Calculated properties

Ta₂V₃Si in P6₃/mmc, hexagonal was studied in SevenNet-0 (machine-learned potential), where its cell volume V equals 177.7 Å³ and its number of formula units Z equals 2.
Within rev-vdW-DF2, Na2ZrS3 in P21/m is found to have a unit cell volume (12 atoms) of 251.6 Å³.